1. tetragonal Mn-Pt-Bi compound MnPt5Bi [P4/mmm, tetragonal]: r2SCAN meta-GGA density of states at the Fermi level with spin-orbit coupling 0.47 per eV per atom
2. tetragonal Ba-Sc-Ga compound BaSc4Ga5 [P4/mmm, tetragonal]: HSE06 hybrid DFT (remark: doubtful) D(E) averaged from about 0.2 eV below to about 0.2 eV above E_F 0.377 states/eV per atom
3. MgTcF6 [P-31c]: r2SCAN shifted to the HSE06 gap direct absorption onset at α = 1 μm⁻¹ 4.54 eV, theoretical absorption threshold measured from the band-gap energy 0.07 eV, direct absorption onset at α = 10 μm⁻¹ 7.26 eV, absorption coefficient at 589 nm from direct transitions 0.00 per μm, limiting efficiency of a 0.5-micrometre-thick solar cell based on the direct absorption spectrum 0.0 %
4. trigonal ordered Hf0.75Zr0.25S1.25Te0.75 [P3m1, trigonal], +2.4% biaxial strain in (0001), no Poisson relaxation: HSE06+D3(BJ) theoretical E_g 0.39 eV
5. orthorhombic cesium thallium calcium chloride CsTl2CaCl5 [Immm, orthorhombic]: r2SCAN+rVV10 effective mass of electrons along the crystallographic c axis 1.0 m_0, electron effective mass m_e* along the a direction 1.3 m_0, electron effective mass along [010] 3.6 m_0
6. Zr2Ta2C3 [C2/m]: r2SCAN meta-GGA cell volume per atom 13.7 Å^3/atom
7. cubic barium lanthanum iridium oxide Ba2LaIrO6 [Fm-3m, cubic]: r2SCAN meta-GGA Pugh ratio (K/G) 2.81, longitudinal wave speed c_L 5.25 km s⁻¹, shear wave velocity 2.58 km s⁻¹, mean sound velocity v_m 2.90 km s⁻¹, Debye temperature 344 K, glass limit of κ_lat 0.92 W m-1 K-1
8. tetragonal La-Al-Sn compound La9AlSn2 [P4/mmm, tetragonal], Bi substituting for Sn, 1 out of 4: MS-B86bl D(E) averaged from about 0.4 eV below to about 0.4 eV above E_F 1.175 states/eV per atom
9. tetragonal Zr-Pd-In compound Zr3Pd12In [P4/mmm, tetragonal]: r2SCAN meta-GGA In 5p orbital occupancy per atom 1.9, DOS-weighted average of E − E_F over occupied In 5p states -3.89 eV
10. orthorhombic GdMgBO4 [Pnma, orthorhombic]: r2SCAN meta-GGA ΔE_f -3.14 eV per atom
11. rhombohedral Ni-Mn-Bi compound Ni6MnBi [R-3m, rhombohedral], superlattice with 2/2 periodicity: optPBE-vdW D(E) averaged from about 0.4 eV below to about 0.4 eV above E_F 0.963 states/eV per atom, spin polarization ratio near the Fermi energy 4.97 %, maximum atom-resolved spin moment 3.259 μ_B
12. tetragonal lithium niobium oxide Li3NbO4 [I4/mmm, tetragonal]: r2SCAN meta-GGA E above hull 62 meV/atom, atomization energy per atom 5.38 eV per atom, density ρ 4.14 g/cm^3
13. Fe5GeB2 [I4/mcm], interstitial C: r2SCAN meta-GGA single-atom carbon binding energy in the host -2.75 eV, volume occupied by a single inserted C atom 5.4 Å3, change in the cell's net magnetic moment due to a single carbon interstitial -2.27 μ_B
14. Nb2MnGa3 [R-3m]: r2SCAN meta-GGA (remark: metallic, and in good metals electrons carry most of the heat) Pugh ratio (K/G) 1.52, longitudinal wave speed c_L 5.96 km s⁻¹, shear wave velocity 3.53 km s⁻¹, mean sound velocity v_m 3.91 km s⁻¹, Debye temperature 469 K, glass limit of κ_lat 1.2 W m-1 K-1
15. hexagonal Ta-Zn compound TaZn2 [P63/mmc, hexagonal]: r2SCAN meta-GGA √⟨u²⟩ per Cartesian component for Ta at 298 K 0.058 angstrom, √⟨u²⟩ per Cartesian component for Zn at 298 K 0.071 angstrom
16. monoclinic MgMnO(PO4) [Cc, monoclinic]: r2SCAN+U Pugh ratio (K/G) 2.28, longitudinal wave speed c_L 7.18 km s⁻¹, shear wave velocity 3.77 km s⁻¹, mean sound velocity v_m 4.22 km s⁻¹, Debye temperature 567 K, glass limit of κ_lat 1.7 W m-1 K-1
17. KZnP [P63/mmc], (11-20) surface, 10.1 Å film: HSE06 hybrid DFT theoretical minimum direct energy gap 1.970 eV
18. monoclinic MgSiAsP [Cc, monoclinic]: r2SCAN+rVV10 total magnetic moment per atom 0.00 μB per atom
19. monoclinic Y-Ir-Ga compound Y4Ir4Ga [C2/m, monoclinic]: r2SCAN meta-GGA single-crystal elastic constant C46 1.5 GPa
20. tetragonal thallium silver telluride TlAgTe2 [I-4m2, tetragonal], geometry optimized at the r²SCAN+rVV10 level: HLE17 theoretical E_g 0.00 eV [observed: TlAgTe2 (phase not stated): band gap = 0.6 eV]
21. rhombohedral lead vanadium oxide Pb3V2O8 [R-3m, rhombohedral]: r2SCAN meta-GGA mean atoms-in-molecules (AIM) charge on Pb 1.51 e, mean atoms-in-molecules (AIM) charge on V 2.23 e, mean atoms-in-molecules (AIM) charge on O -1.12 e
22. orthorhombic sodium plutonium telluride NaPu2Te3 [Immm, orthorhombic]: r2SCAN+rVV10 magnitude of the Pu spin magnetic moment with spin-orbit coupling 5.05 μ_B, total spin magnetization with SOC 10.70 μB per formula unit
23. tetragonal cesium sodium plutonium chloride Cs2NaPuCl6 [I4/m, tetragonal]: r2SCAN+U shortest Pu–Cl distance 2.71 angstrom, shortest Na–Cl distance 2.75 angstrom, shortest Cs–Cl distance 3.67 angstrom
24. trigonal sodium gallium hafnium bromide NaGaHfBr6 [P-31c, trigonal]: r2SCAN+rVV10 average atomic basin volume of sodium from Bader analysis 9.3 Å3, average atomic basin volume of gallium from Bader analysis 23.9 Å3, average atomic basin volume of hafnium from Bader analysis 12.6 Å3, average atomic basin volume of bromine from Bader analysis 38.8 Å3
25. tetragonal calcium scandium oxide Ca3Sc2O6 [I4/mmm, tetragonal]: r2SCAN meta-GGA density ρ 3.375 g/cm^3, mean nearest-neighbour (NN) spacing 2.070 angstrom, unit-cell parameter a 3.986 angstrom, unit-cell parameter c 18.96 angstrom, mean distance d_avg of the 5 nearest atoms from the Sc site 2.013 angstrom
26. monoclinic lithium titanium sulfide Li2TiS3 [C2/m, monoclinic]: r2SCAN meta-GGA Pugh ratio (K/G) 1.46, longitudinal wave speed c_L 6.23 km s⁻¹, shear wave velocity 3.73 km s⁻¹, mean sound velocity v_m 4.13 km s⁻¹, Debye temperature 484 K, glass limit of κ_lat 1.2 W m-1 K-1
27. tetragonal Y-Pd-Ag compound Y3PdAg2 [P4/mmm, tetragonal], pressurized to 0.5 GPa: DFT (PBEsol) D(E) averaged from about 0.2 eV below to about 0.2 eV above E_F 0.719 states/eV per atom
28. orthorhombic Ni-Cu-Ag-Sn compound Ni2CuAgSn2 [Amm2, orthorhombic]: r2SCAN meta-GGA theoretical E_g 0.00 eV
29. hexagonal barium palladium phosphide BaPdP [P-6m2, hexagonal], neutral Pd antisite on the P site, calculated in a cell of 24 atoms: HSE06 hybrid DFT (remark: doubtful) D(E) averaged from about 0.4 eV below to about 0.4 eV above E_F 0.324 states/eV per atom
30. triclinic CsTlGeTe3 [P-1, triclinic]: r2SCAN+rVV10 shortest Ge–Te distance 2.54 angstrom, shortest Tl–Te distance 3.20 angstrom, shortest Cs–Te distance 3.76 angstrom
31. cubic MgAl2O4(100)/rock-salt MgO(100) interface: r2SCAN+rVV10 shortest interfacial contact distance 1.87 angstrom
32. tetragonal manganese cobalt germanide MnCo4Ge6 [I-42m, tetragonal]: r2SCAN with spin–orbit coupling anisotropy constant K 0.22 MJ/m³, magnetocrystalline anisotropy energy 0.22 meV per magnetic atom, magnetic anisotropy field H_K 1.5 T, dimensionless magnetic hardness (κ) 1.42, upper bound on (BH)_max 27 kJ/m³, spin magnetisation 0.37 T